| Crystal | Space group | Case | Theory | Refractive index at 589 nm including spin-orbit coupling (for photon energies below the direct gap) | Birefringence at 589 nm (if below the direct band gap, with SOC) |
|---|---|---|---|---|---|
| lead(II) carbonate | #160 | gap: HSE06, wavelength: 589, thickness: 500 | PBE with spin-orbit coupling, by independent particles and with the shift to HSE06's gap, at 589 nm | 2.11 | 0.308 |